Calculated properties

PBEsol+DMFT predicts that rhombohedral Ca2RhPt3 in R-3m, #166 has a γel of 5.016 mJ/(mol K²). DFT-r2SCAN predicts that ScAsO3 in C2/c has a vib. entropy (50 K) of 5.5 J/(mol K), a vib. entropy (100 K) of 22.5 J/(mol K), a vib. entropy (200 K) of 61.5 J/(mol K), a vib. entropy (298 K) of 96.0 J/(mol K), a vib. entropy (600 K) of 171.0 J/(mol K) and a vib. entropy (1000 K) of 231.5 J/(mol K). DFT-r2SCAN predicts that monoclinic Y4N2Se2S in C2/m, #12 has an isochoric heat capacity CV at T = 50 K of 49.5 J/(mol K), an isochoric heat capacity CV at T = 100 K of 116.1 J/(mol K), an isochoric heat capacity CV at T = 200 K of 174.6 J/(mol K), an isochoric heat capacity CV at T = 298 K of 197.1 J/(mol K), an isochoric heat capacity CV at T = 600 K of 216.0 J/(mol K) and an isochoric heat capacity CV at T = 1000 K of 221.4 J/(mol K). DFT-r2SCAN gives orthorhombic CeNiC2 in Amm2, #38 an energy above hull (E_hull) of 0.0 meV atom⁻¹, a cohesive energy (E_coh) of 6.30 eV atom⁻¹, an electronic DOS g(EF) of 0.45 per eV per atom, a bare electronic specific heat coefficient γ of 4.28 mJ/(mol K²) and a theoretical density of 7.02 g/cm^3. PBEsol+DMFT at 600 K with a fixed double counting predicts that orthorhombic GdFeB4 in Pbam, #55 has a spectral weight on magnetic ions normalised to the total at the poorer edge of the DMFT energy gap, assigned 0 if there is no gap or a broad band sets it of 0.00 % and an electronic heat capacity coefficient by DMFT of 10.26 mJ/(mol K²). DFT-r2SCAN gives Y2Sn3 in P4/m an energy above hull (E_hull) of 54 meV atom⁻¹, a cohesive energy (E_coh) of 4.28 eV atom⁻¹, an electronic DOS g(EF) of 0.39 per eV per atom, a bare electronic specific heat coefficient γ of 4.65 mJ/(mol K²), a theoretical density of 6.68 g/cm^3 and a formation energy with SOC of -0.672 eV atom⁻¹. r²SCAN, harmonic gives ZrGaSi in Cmcm a ratio of upper to lower edge energy of the lowest-energy phonon gap with the r2SCAN meta-GGA (taken as 1 if gapless) of 1.03, a ZPVE (r²SCAN) of 38.1 meV atom⁻¹ and a r2SCAN vibrational entropy at 298 K of 87.6 J/(mol K). DFT-r2SCAN predicts that Sc4GaSiN2 in P-6m2 has an energy above hull (E_hull) of 137 meV atom⁻¹, a cohesive energy (E_coh) of 5.50 eV atom⁻¹, an electronic DOS g(EF) of 0.41 per eV per atom, a bare electronic specific heat coefficient γ of 7.68 mJ/(mol K²) and a theoretical density of 4.13 g/cm^3.